AlGaN (Al fraction 0.8125)/InGaN (In fraction 0.1875) grown on GaN(0001) was studied in HSE06+SOC, where its CBO (In0.1875Ga0.8125N − Al0.8125Ga0.1875N) equals -1.570 eV, its calculated band gap of Al0.8125Ga0.1875N equals 4.669 eV and its calculated band gap of In0.1875Ga0.8125N equals 2.385 eV.
InP/InGaP (In fraction 0.8125) grown on InP(110) was studied in HSE06+SOC, where its CBO (In0.8125Ga0.1875P − InP) equals -0.024 eV, its VBO (InP − In0.8125Ga0.1875P) equals -0.050 eV, its calculated band gap of InP equals 1.384 eV and its calculated band gap of In0.8125Ga0.1875P equals 1.310 eV.
Within HSE06+SOC, InGaAs (In fraction 0.375)/InGaP (In fraction 0.5625) grown on In0.25Ga0.75As(001) is found to have a CBO (In0.5625Ga0.4375P − In0.375Ga0.625As) of 0.445 eV, a VBO (In0.375Ga0.625As − In0.5625Ga0.4375P) of 0.446 eV, a calculated band gap of In0.375Ga0.625As of 0.770 eV and a calculated band gap of In0.5625Ga0.4375P of 1.66 eV.
In0.25Ga0.75As0.375P0.625/GaAs grown on GaAs(110) was studied in HSE06+SOC, where its CBO (GaAs − In0.25Ga0.75As0.375P0.625) equals -0.075 eV, its VBO (In0.25Ga0.75As0.375P0.625 − GaAs) equals -0.235 eV, its calculated band gap of In0.25Ga0.75As0.375P0.625 equals 1.614 eV and its calculated band gap of GaAs equals 1.304 eV.
ZnSSe (Se fraction 0.75)/Zn0.875Cd0.125S0.0625Se0.9375 grown on GaAs(110) was studied in HSE06+SOC, where its CBO (Zn0.875Cd0.125S0.0625Se0.9375 − ZnS0.25Se0.75) equals -0.068 eV, its VBO (ZnS0.25Se0.75 − Zn0.875Cd0.125S0.0625Se0.9375) equals -0.123 eV, its calculated band gap of ZnS0.25Se0.75 equals 2.367 eV and its calculated band gap of Zn0.875Cd0.125S0.0625Se0.9375 equals 2.176 eV.
Within a dielectric-dependent hybrid+SOC, β-(Al0.375Ga0.625)2O3/β-Ga2O3 grown on β-Al0.5Ga1.5O3(010) is found to have a CBO (β-Ga2O3 − β-(Al0.375Ga0.625)2O3) of -0.786 eV, a calculated band gap of β-(Al0.375Ga0.625)2O3 of 5.912 eV and a calculated band gap of β-Ga2O3 of 5.159 eV.
Hg0.125Cd0.875S/Hg0.5625Cd0.4375S on InP(001) was studied in HSE06+SOC, where its CBO (Hg0.5625Cd0.4375S − Hg0.125Cd0.875S) equals -0.491 eV, its VBO (Hg0.125Cd0.875S − Hg0.5625Cd0.4375S) equals -0.300 eV, its calculated band gap of Hg0.125Cd0.875S equals 1.835 eV and its calculated band gap of Hg0.5625Cd0.4375S equals 1.044 eV.
Within HSE06+SOC, InGaAs (In fraction 0.75)/In0.1875Al0.75Ga0.0625As0.625Sb0.375 grown on InP(001) is found to have a CBO (In0.1875Al0.75Ga0.0625As0.625Sb0.375 − In0.75Ga0.25As) of 1.11 eV, a VBO (In0.75Ga0.25As − In0.1875Al0.75Ga0.0625As0.625Sb0.375) of 0.00527 eV, a calculated band gap of In0.75Ga0.25As of 0.448 eV and a calculated band gap of In0.1875Al0.75Ga0.0625As0.625Sb0.375 of 1.57 eV.
AlGaAs (Al fraction 0.375)/AlGaAs (Al fraction 0.9375) grown on Al0.9375Ga0.0625As(001) was studied in HSE06+SOC, where its CBO (Al0.9375Ga0.0625As − Al0.375Ga0.625As) equals -0.138 eV, its VBO (Al0.375Ga0.625As − Al0.9375Ga0.0625As) equals 0.342 eV, its calculated band gap of Al0.375Ga0.625As equals 1.79 eV and its calculated band gap of Al0.9375Ga0.0625As equals 1.99 eV.
Ge/AlAsP (P fraction 0.25) grown on Ge(110) was studied in HSE06+SOC (remark: this method failed a lab check: barrier for electrons), where its CBO (AlAs0.75P0.25 − Ge) equals -0.076 eV.
Within HSE06+SOC, InAlAs (In fraction 0.5)/InAs grown on InP(001) is found to have a CBO (InAs − In0.5Al0.5As) of -0.693 eV, a VBO (In0.5Al0.5As − InAs) of -0.418 eV, a calculated band gap of In0.5Al0.5As of 1.43 eV and a calculated band gap of InAs of 0.319 eV.
ZnSTe (Te fraction 0.9375)/In0.125Al0.875P0.1875Sb0.8125 grown on GaAs0.125Sb0.875(110) was studied in HSE06+SOC (remark: this method failed a lab check: barrier for electrons), where its CBO (In0.125Al0.875P0.1875Sb0.8125 − ZnS0.0625Te0.9375) equals -0.159 eV.
Al0.125Ga0.875As0.375Sb0.625/Al0.125Ga0.875As0.5625Sb0.4375 grown on InP(001) was studied in HSE06+SOC, where its CBO (Al0.125Ga0.875As0.5625Sb0.4375 − Al0.125Ga0.875As0.375Sb0.625) equals -0.147 eV, its VBO (Al0.125Ga0.875As0.375Sb0.625 − Al0.125Ga0.875As0.5625Sb0.4375) equals 0.162 eV, its calculated band gap of Al0.125Ga0.875As0.375Sb0.625 equals 0.828 eV and its calculated band gap of Al0.125Ga0.875As0.5625Sb0.4375 equals 0.843 eV.
GeSn (Sn fraction 0.09375)/InGaP (In fraction 0.4375) grown on Ge(110) was studied in HSE06+SOC (remark: this method failed a lab check: barrier for electrons), where its CBO (In0.4375Ga0.5625P − Ge0.90625Sn0.09375) equals 0.376 eV.
β-Al0.75In0.25GaO3/β-In0.25Ga1.75O3 on β-Ga2O3(010) was studied in a dielectric-dependent hybrid+SOC, where its CBO (β-In0.25Ga1.75O3 − β-Al0.75In0.25GaO3) equals -0.732 eV, its calculated band gap of β-Al0.75In0.25GaO3 equals 5.541 eV and its calculated band gap of β-In0.25Ga1.75O3 equals 4.846 eV.
Si/Si0.375Ge0.59375Sn0.03125 grown on Si0.84375Ge0.15625(001) was studied in HSE06+SOC, where its CBO (Si0.375Ge0.59375Sn0.03125 − Si) equals 0.302 eV, its VBO (Si − Si0.375Ge0.59375Sn0.03125) equals -0.666 eV, its calculated band gap of Si equals 1.027 eV and its calculated band gap of Si0.375Ge0.59375Sn0.03125 equals 0.663 eV.
Within a dielectric-dependent hybrid+SOC, SrSnO3/SrZrO3 grown on Sr0.5Ca0.5HfO3(001) (remark: this method failed a lab check: barrier for electrons) is found to have a CBO (SrZrO3 − SrSnO3) of 1.688 eV.
Within HSE06+SOC, SiGe (Ge fraction 0.84375)/SiGe (Ge fraction 0.96875) grown on Si0.125Ge0.875(001) is found to have a CBO (Si0.03125Ge0.96875 − Si0.15625Ge0.84375) of -0.032 eV, a VBO (Si0.15625Ge0.84375 − Si0.03125Ge0.96875) of -0.117 eV, a calculated band gap of Si0.15625Ge0.84375 of 0.892 eV and a calculated band gap of Si0.03125Ge0.96875 of 0.743 eV.
Within a dielectric-dependent hybrid+SOC, LaGa0.75Sc0.25O3/K0.5Na0.5TaO3 grown on SrTiO3(001) (remark: this method failed a lab check: barrier for electrons) is found to have a CBO (K0.5Na0.5TaO3 − LaGa0.75Sc0.25O3) of -2.663 eV.
InSb/CdMgTe (Cd fraction 0.625) grown on Cd0.625Mg0.375Te(110) was studied in HSE06+SOC (remark: this method failed a lab check: barrier for electrons), where its CBO (Cd0.625Mg0.375Te − InSb) equals 0.712 eV.
Within a dielectric-dependent hybrid+SOC, SrSnO3/PbSnO3 grown on PbSnO3(001) (remark: this method failed a lab check: barrier for electrons) is found to have a CBO (PbSnO3 − SrSnO3) of 0.023 eV.
β-(Al0.75Ga0.25)2O3/β-Al1.25In0.5Ga0.25O3 grown on β-Al0.75Ga1.25O3(001) was studied in a dielectric-dependent hybrid+SOC, where its CBO (β-Al1.25In0.5Ga0.25O3 − β-(Al0.75Ga0.25)2O3) equals -0.929 eV, its calculated band gap of β-(Al0.75Ga0.25)2O3 equals 6.831 eV and its calculated band gap of β-Al1.25In0.5Ga0.25O3 equals 5.601 eV.
HgCdSe (Hg fraction 0.5)/ZnCdSe (Zn fraction 0.25) grown on ZnTe(001) was studied in HSE06+SOC, where its CBO (Zn0.25Cd0.75Se − Hg0.5Cd0.5Se) equals 0.702 eV, its VBO (Hg0.5Cd0.5Se − Zn0.25Cd0.75Se) equals 0.263 eV, its calculated band gap of Hg0.5Cd0.5Se equals 0.504 eV and its calculated band gap of Zn0.25Cd0.75Se equals 1.469 eV.
Within HSE06+SOC, Si0.25Ge0.75/Ge on Ge(110) is found to have a CBO (Ge − Si0.25Ge0.75) of 0.031 eV, a VBO (Si0.25Ge0.75 − Ge) of -0.165 eV, a calculated band gap of Si0.25Ge0.75 of 0.850 eV and a calculated band gap of Ge of 0.716 eV.
SiGe (Ge fraction 0.84375)/Si0.5625Ge0.3125Sn0.125 grown on Si0.75Ge0.25(001) was studied in HSE06+SOC, where its CBO (Si0.5625Ge0.3125Sn0.125 − Si0.15625Ge0.84375) equals -0.230 eV, its VBO (Si0.15625Ge0.84375 − Si0.5625Ge0.3125Sn0.125) equals 0.128 eV, its calculated band gap of Si0.15625Ge0.84375 equals 0.673 eV and its calculated band gap of Si0.5625Ge0.3125Sn0.125 equals 0.572 eV.
Within HSE06+SOC, MgTe/Cd0.75Mg0.25Te on CdTe(001) is found to have a CBO (Cd0.75Mg0.25Te − MgTe) of -0.784 eV, a VBO (MgTe − Cd0.75Mg0.25Te) of -0.508 eV, a calculated band gap of MgTe of 2.935 eV and a calculated band gap of Cd0.75Mg0.25Te of 1.643 eV.
Within HSE06+SOC, Hg0.375Zn0.375Cd0.25S/Hg0.3125Zn0.5Cd0.1875S grown on ZnSe(001) is found to have a CBO (Hg0.3125Zn0.5Cd0.1875S − Hg0.375Zn0.375Cd0.25S) of 0.187 eV, a VBO (Hg0.375Zn0.375Cd0.25S − Hg0.3125Zn0.5Cd0.1875S) of 0.084 eV, a calculated band gap of Hg0.375Zn0.375Cd0.25S of 1.638 eV and a calculated band gap of Hg0.3125Zn0.5Cd0.1875S of 1.909 eV.
InGaAs (In fraction 0.875)/Al0.625Ga0.375As0.6875Sb0.3125 grown on In0.375Al0.625As(001) was studied in HSE06+SOC, where its CBO (Al0.625Ga0.375As0.6875Sb0.3125 − In0.875Ga0.125As) equals 1.11 eV, its VBO (In0.875Ga0.125As − Al0.625Ga0.375As0.6875Sb0.3125) equals 0.111 eV, its calculated band gap of In0.875Ga0.125As equals 0.376 eV and its calculated band gap of Al0.625Ga0.375As0.6875Sb0.3125 equals 1.59 eV.
β-Ga2O3/β-AlGaO3 grown on β-AlGaO3(001) was studied in a dielectric-dependent hybrid+SOC, where its CBO (β-AlGaO3 − β-Ga2O3) equals 0.994 eV, its calculated band gap of β-Ga2O3 equals 5.256 eV and its calculated band gap of β-AlGaO3 equals 6.349 eV.
In0.4375Al0.5625As0.4375Sb0.5625/In0.6875Ga0.3125As0.625Sb0.375 on GaSb(001) was studied in HSE06+SOC, where its CBO (In0.6875Ga0.3125As0.625Sb0.375 − In0.4375Al0.5625As0.4375Sb0.5625) equals -0.776 eV, its VBO (In0.4375Al0.5625As0.4375Sb0.5625 − In0.6875Ga0.3125As0.625Sb0.375) equals -0.172 eV, its calculated band gap of In0.4375Al0.5625As0.4375Sb0.5625 equals 1.108 eV and its calculated band gap of In0.6875Ga0.3125As0.625Sb0.375 equals 0.160 eV.
β-(Al0.125Ga0.875)2O3/β-(Al0.75Ga0.25)2O3 grown on β-Al0.75Ga1.25O3(−201) was studied in a dielectric-dependent hybrid+SOC, where its CBO (β-(Al0.75Ga0.25)2O3 − β-(Al0.125Ga0.875)2O3) equals 1.07 eV, its calculated band gap of β-(Al0.125Ga0.875)2O3 equals 5.42 eV and its calculated band gap of β-(Al0.75Ga0.25)2O3 equals 6.86 eV.
La0.5Y0.5ScO3/La0.5Y0.5Al0.75Lu0.25O3 on SrTiO3(001) was studied in a dielectric-dependent hybrid+SOC (remark: this method failed a lab check: barrier for electrons), where its CBO (La0.5Y0.5Al0.75Lu0.25O3 − La0.5Y0.5ScO3) equals 0.569 eV.